Computed values

| Compound | Space group | Theory | Result |
|---|---|---|---|
| YCoO₃ | Pnma | r2SCAN+U | unit cell volume (Z = 4) 205.0 Å³ |
| Pb₅SnZnS₇ | R3m | MACE-MPA-0 (machine-learned potential) | volume of the conventional unit cell (hexagonal axes) 1090 Å³; number of atoms in the cell 42 |
| HfZrN | Pm | r²SCAN | cell volume (Z = 4) 188.4 Å³; volume per atom 15.70 Å³ |
| H₂OF₃ | C2 | r2SCAN+rVV10 | unit-cell volume 243.8 Å³; number of atoms in the cell 24 |